Crystal & Space group & System & Functional & Result \\
\hline
monoclinic CaV$_{2}$O$_{4}$ & P2/c & - & harmonic phonons (r²SCAN+U, with PBEsol+U's Born charges) & first phononic bandgap edge ratio f$_{upper}$/f$_{lower}$ from r2SCAN+U (1 when there is no gap) 1; r2SCAN+U ZPE 68.1 meV per atom; phonon entropy at 298 K calculated with r²SCAN+U 116.9 J/(mol K); vibrational heat capacity C$_{v}$ at 298 K from r2SCAN+U harmonic phonons 133.0 J/(mol K) \\
monoclinic Cd$_{3}$V$_{2}$O$_{8}$ & C2/m & - & r²SCAN+U, harmonic & first phononic bandgap edge ratio f$_{upper}$/f$_{lower}$ from r2SCAN+U (1 when there is no gap) 1.45; r2SCAN+U ZPE 65.1 meV per atom; phonon entropy at 298 K calculated with r²SCAN+U 289 J/(mol K) \\
rhombohedral Sc$_{3}$VO$_{6}$ & R-3 & - & harmonic phonons (r²SCAN+U, with PBEsol+U's Born charges) & first phononic bandgap edge ratio f$_{upper}$/f$_{lower}$ from r2SCAN+U (1 when there is no gap) 1.02; r2SCAN+U ZPE 69.1 meV per atom; phonon entropy at 298 K calculated with r²SCAN+U 163 J/(mol K); vibrational heat capacity C$_{v}$ at 298 K from r2SCAN+U harmonic phonons 189 J/(mol K) \\
Ni3(PO4)2·8H2O & C2/m & - & harmonic phonons (r²SCAN+U+rVV10, with PBEsol+U's Born charges) & first phononic bandgap edge ratio f$_{upper}$/f$_{lower}$ from r2SCAN+U (1 when there is no gap) 1.11; r2SCAN+U ZPE 185.1 meV per atom; phonon entropy at 298 K calculated with r²SCAN+U 414 J/(mol K); vibrational heat capacity C$_{v}$ at 298 K from r2SCAN+U harmonic phonons 459 J/(mol K) \\
monoclinic Na$_{2}$NiHfO$_{4}$ & P2/m & - & harmonic phonons (r²SCAN+U, with PBEsol+U's Born charges) & first phononic bandgap edge ratio f$_{upper}$/f$_{lower}$ from r2SCAN+U (1 when there is no gap) 1; r2SCAN+U ZPE 58.0 meV per atom; phonon entropy at 298 K calculated with r²SCAN+U 164.8 J/(mol K); vibrational heat capacity C$_{v}$ at 298 K from r2SCAN+U harmonic phonons 162.4 J/(mol K) \\
WMoO4 & Cmmm & - & harmonic phonons (r²SCAN+U, with PBEsol+U's Born charges) & first phononic bandgap edge ratio f$_{upper}$/f$_{lower}$ from r2SCAN+U (1 when there is no gap) 1; r2SCAN+U ZPE 71.2 meV per atom; phonon entropy at 298 K calculated with r²SCAN+U 105.0 J/(mol K); vibrational heat capacity C$_{v}$ at 298 K from r2SCAN+U harmonic phonons 111.0 J/(mol K) \\
MgMn2O4 & Pbcm & - & harmonic phonons (r²SCAN+U, with PBEsol+U's Born charges) & first phononic bandgap edge ratio f$_{upper}$/f$_{lower}$ from r2SCAN+U (1 when there is no gap) 1; r2SCAN+U ZPE 67.7 meV per atom; phonon entropy at 298 K calculated with r²SCAN+U 122.5 J/(mol K); vibrational heat capacity C$_{v}$ at 298 K from r2SCAN+U harmonic phonons 133.0 J/(mol K) \\
orthorhombic BiMnO$_{3}$ & - & - & harmonic phonons (r²SCAN+U, with PBEsol+U's Born charges) & first phononic bandgap edge ratio f$_{upper}$/f$_{lower}$ from r2SCAN+U (1 when there is no gap) 1; r2SCAN+U ZPE 52.7 meV per atom; phonon entropy at 298 K calculated with r²SCAN+U 122.5 J/(mol K); vibrational heat capacity C$_{v}$ at 298 K from r2SCAN+U harmonic phonons 104.0 J/(mol K) \\
monoclinic WO$_{2}$F & C2/c & - & harmonic phonons (r²SCAN+U, with PBEsol+U's Born charges) & first phononic bandgap edge ratio f$_{upper}$/f$_{lower}$ from r2SCAN+U (1 when there is no gap) 1.11; r2SCAN+U ZPE 65.1 meV per atom; phonon entropy at 298 K calculated with r²SCAN+U 84.4 J/(mol K); vibrational heat capacity C$_{v}$ at 298 K from r2SCAN+U harmonic phonons 77.2 J/(mol K) \\
triclinic MgV$_{4}$O$_{10}$ & P-1 & - & harmonic phonons (r²SCAN+U, with PBEsol+U's Born charges) & first phononic bandgap edge ratio f$_{upper}$/f$_{lower}$ from r2SCAN+U (1 when there is no gap) 1.14; r2SCAN+U ZPE 75.9 meV per atom; phonon entropy at 298 K calculated with r²SCAN+U 273 J/(mol K); vibrational heat capacity C$_{v}$ at 298 K from r2SCAN+U harmonic phonons 270 J/(mol K) \\
tetragonal Ac$_{2}$MnO$_{4}$ & P4$_{2}$/ncm & element: O & harmonic phonons (r²SCAN+U, with PBEsol+U's Born charges) & first phononic bandgap edge ratio f$_{upper}$/f$_{lower}$ from r2SCAN+U (1 when there is no gap) 1; r2SCAN+U ZPE 44.1 meV per atom; phonon entropy at 298 K calculated with r²SCAN+U 204.4 J/(mol K); vibrational heat capacity C$_{v}$ at 298 K from r2SCAN+U harmonic phonons 152.6 J/(mol K); average phonon frequency of O (r2SCAN+U) 314 1/cm; O mean force constant ⟨F⟩ from r2SCAN+U 112 N/m \\
CaCuO2 & Cmcm & element: Ca & harmonic phonons (r²SCAN+U, with PBEsol+U's Born charges) & first phononic bandgap edge ratio f$_{upper}$/f$_{lower}$ from r2SCAN+U (1 when there is no gap) 1.05; r2SCAN+U ZPE 56.9 meV per atom; phonon entropy at 298 K calculated with r²SCAN+U 86.0 J/(mol K); vibrational heat capacity C$_{v}$ at 298 K from r2SCAN+U harmonic phonons 81.6 J/(mol K); average vibrational frequency of Ca atoms (r2SCAN+U) 218 1/cm; Ca mean force constant ⟨F⟩ from r2SCAN+U 125 N/m \\
rhombohedral NiSn(BO$_{3}$)$_{2}$ & R-3 & element: Sn & harmonic phonons (r²SCAN+U, with PBEsol+U's Born charges) & first phononic bandgap edge ratio f$_{upper}$/f$_{lower}$ from r2SCAN+U (1 when there is no gap) 1.06; r2SCAN+U ZPE 101.7 meV per atom; phonon entropy at 298 K calculated with r²SCAN+U 134 J/(mol K); vibrational heat capacity C$_{v}$ at 298 K from r2SCAN+U harmonic phonons 153 J/(mol K); average vibrational frequency of Sn atoms (r2SCAN+U) 209 1/cm; Sn mean force constant ⟨F⟩ from r2SCAN+U 421 N/m \\
monoclinic MgNiP$_{2}$O$_{7}$ & C2 & - & harmonic phonons (r²SCAN+U, with PBEsol+U's Born charges) & first phononic bandgap edge ratio f$_{upper}$/f$_{lower}$ from r2SCAN+U (1 when there is no gap) 1.04; r2SCAN+U ZPE 93.2 meV per atom; phonon entropy at 298 K calculated with r²SCAN+U 172 J/(mol K); vibrational heat capacity C$_{v}$ at 298 K from r2SCAN+U harmonic phonons 177 J/(mol K) \\
orthorhombic Sr$_{2}$BiVO$_{6}$ & Cmc2$_{1}$ & - & r²SCAN+U, harmonic & first phononic bandgap edge ratio f$_{upper}$/f$_{lower}$ from r2SCAN+U (1 when there is no gap) 1.04; r2SCAN+U ZPE 59.2 meV per atom; phonon entropy at 298 K calculated with r²SCAN+U 247 J/(mol K) \\
cubic Zn$_{3}$Ni$_{13}$O$_{16}$ & Im-3m & - & harmonic phonons (r²SCAN+U, with PBEsol+U's Born charges) & first phononic bandgap edge ratio f$_{upper}$/f$_{lower}$ from r2SCAN+U (1 when there is no gap) 1; r2SCAN+U ZPE 58.5 meV per atom; phonon entropy at 298 K calculated with r²SCAN+U 618 J/(mol K); vibrational heat capacity C$_{v}$ at 298 K from r2SCAN+U harmonic phonons 650 J/(mol K) \\
rhombohedral Cu$_{3}$ErFeO$_{12}$Ti$_{3}$ & R$\bar{3}$ & element: Er & harmonic phonons (r²SCAN+U, with PBEsol+U's Born charges) & first phononic bandgap edge ratio f$_{upper}$/f$_{lower}$ from r2SCAN+U (1 when there is no gap) 1.1; r2SCAN+U ZPE 66.3 meV per atom; phonon entropy at 298 K calculated with r²SCAN+U 380 J/(mol K); vibrational heat capacity C$_{v}$ at 298 K from r2SCAN+U harmonic phonons 382 J/(mol K); average vibrational frequency of Er atoms (r2SCAN+U) 76 1/cm; Er mean force constant ⟨F⟩ from r2SCAN+U 109 N/m \\
orthorhombic CuGeO$_{3}$ & - & - & harmonic phonons (r²SCAN+U+rVV10, with PBEsol+U's Born charges) & first phononic bandgap edge ratio f$_{upper}$/f$_{lower}$ from r2SCAN+U (1 when there is no gap) 1.12; r2SCAN+U ZPE 73.2 meV per atom; phonon entropy at 298 K calculated with r²SCAN+U 97.0 J/(mol K); vibrational heat capacity C$_{v}$ at 298 K from r2SCAN+U harmonic phonons 90.5 J/(mol K) \\
YCr(BO3)2 & R-3 & - & harmonic phonons (r²SCAN+U, with PBEsol+U's Born charges) & first phononic bandgap edge ratio f$_{upper}$/f$_{lower}$ from r2SCAN+U (1 when there is no gap) 1.07; r2SCAN+U ZPE 100.3 meV per atom; phonon entropy at 298 K calculated with r²SCAN+U 140 J/(mol K); vibrational heat capacity C$_{v}$ at 298 K from r2SCAN+U harmonic phonons 155 J/(mol K) \\